[BLYP] BeHgCdSe3 in Imm2: volume of the unit cell = 323.4 Å³, number of atoms in the cell = 12